Simulation summary

GFN1-xTB (tight binding) gives NbW6 (Fmmm) a unit cell volume (28 atoms) of 473.7 Å³ and a volume per atom of 16.92 Å³.

vdW-DF-cx predicts that cubic Ag1 La1 O3 (Pm-3m) has a unit cell volume of 67.32 Å³ and a number of formula units Z of 1.